Simulation summary

rev-vdW-DF2 gives IrS2 (P42/mnm) a unit cell volume of 105.9 Å³, a number of atoms in the cell of 6 and a volume per atom of 17.65 Å³. PBEsol gives TlCrF6 (R-3) a unit cell volume (hexagonal axes) of 325.4 Å³ and a number of formula units Z of 3. MACE-MPA-0 (machine-learned potential) gives spinel ZnNi2O4 a conventional cell volume of 572.7 Å³ and a number of atoms in the cell of 56. r2SCAN+U gives Sr2LaFe2O7 (I4/mmm) a conventional cell volume (24 atoms) of 305.5 Å³. r2SCAN gives SrBe2As2 (I4/mmm) a volume of the conventional unit cell (Z = 2) of 185.1 Å³. r2SCAN gives NaCuMnS2 (P21/m) a volume of the unit cell of 181.8 Å³ and a number of atoms in the cell of 10. MACE-MPA-0 (machine-learned potential) gives CaPd2Si2 (I4/mmm) a conventional cell volume (10 atoms) of 177.1 Å³. r2SCAN gives Lu4SnGe3O14 (R-3m) a volume of the unit cell (hexagonal axes) of 741.2 Å³ and a number of atoms in the cell of 66. PBE gives LuAsO4 (I41/amd) a unit cell volume (24 atoms) of 315.3 Å³. r2SCANh gives LiBaSb (P63/mmc) a conventional cell volume (6 atoms) of 192.8 Å³. r2SCAN predicts that CuPSe (Pnma) has a volume of the unit cell (12 atoms) of 231.9 Å³. r2SCAN gives LiWN2 (P63/mmc) a cell volume V (Z = 2) of 76.80 Å³. LDA predicts that PtAl7 (Fm-3m) has a unit cell volume (32 atoms) of 482.3 Å³. EAM (force field) predicts that Fe3Co2 (I4/mmm) has a unit cell volume of 114.3 Å³, a number of atoms in the cell of 10 and a volume per atom of 11.43 Å³. PBEsol gives Sc3Pd2Zn3Si (P-62m) a volume of the unit cell (9 atoms) of 149.2 Å³ and a volume per atom of 16.57 Å³. revPBE predicts that hexagonal Pd2Ge (P-62m) has a unit cell volume of 141.3 Å³ and a number of atoms in the cell of 9. rev-vdW-DF2 predicts that GaSiSe3 (R-3) has a unit cell volume (hexagonal axes, 30 atoms) of 694.2 Å³. PET-OMat-S (machine-learned potential) gives InGaP2 (P3m1) a conventional cell volume of 94.59 Å³ and a number of formula units Z of 1. PBEsol predicts that BaPbSn2O6 (Cm) (remark: doubtful: it relaxed to a cell whose proportions differ from the given one's by over 8%) has a volume of the unit cell of 277.4 Å³ and a number of atoms in the cell of 20. PBEsol gives SrAl2As2 (R-3m) a unit-cell volume (hexagonal axes, 15 atoms) of 366.8 Å³. PET-OMat-S (machine-learned potential) gives MgIn2SnN4 (I-42m) a unit-cell volume of 243.5 Å³, a number of atoms in the cell of 16 and a volume per atom of 15.22 Å³. r2SCAN gives LaAu2Pb2 (P4/nmm) a unit cell volume (Z = 2) of 267.0 Å³. AM05 predicts that MoRh2 (I4/mmm) has a cell volume V of 83.80 Å³ and a number of atoms in the cell of 6. r2SCANh gives trirutile MnSb2O6 a volume of the conventional unit cell (18 atoms) of 208.3 Å³. PBEsol gives KAg2YCl6 (R-3) a volume of the conventional unit cell (hexagonal axes, Z = 3) of 867.9 Å³. PBEsol gives Bi2Ir2O7 (Fd-3m) a cell volume of 1094 Å³ and a number of atoms in the cell of 88. r2SCAN predicts that Rb2HgF4 (P4/mmm) has a cell volume (7 atoms) of 127.6 Å³ and a volume per atom of 18.23 Å³. rVV10 predicts that RuNO2F6 (Cmmm) has a volume of the unit cell (Z = 2) of 260.4 Å³ and a volume per atom of 13.02 Å³. r2SCAN+rVV10 predicts that PtSiSb2 (Pca21) has a cell volume (64 atoms) of 1402 Å³. r2SCAN gives MgZn2Se2Te (Imm2) a cell volume V (12 atoms) of 310.6 Å³ and a volume per atom of 25.89 Å³. PBEsol predicts that Hf3Si3N8 (Pm) has a volume of the conventional unit cell of 186.0 Å³, a number of formula units Z of 1 and a volume per atom of 13.28 Å³. r2SCAN+rVV10 gives C16H12N6O6 (P21/c) a volume of the unit cell of 760.0 Å³, a number of atoms in the cell of 80 and a volume per atom of 9.500 Å³.